First-principles data

G₀W₀@r2SCAN run on Na₂Ba₂O₆ [C2/m, monoclinic] finished: computed smallest vertical QP gap minus fundamental QP gap (G₀W₀ without e–h interaction) = 0.00 eV